Q: What does LDA give for LuTe2Tl [P63/mmc, No. 194]?
A: The heat of formation is -0.93 eV per atom.